Calculated properties

At the MACE-MPA-0 (machine-learned potential) level, AlAsO₄ in I4₁/amd shows a cell volume of 245.0 Å³ and a number of formula units Z of 4.
At the r²SCAN+U+rVV10 level, KAgCrBr6 in P312 shows a cell volume of 277.7 Å³ and a number of atoms in the cell of 9.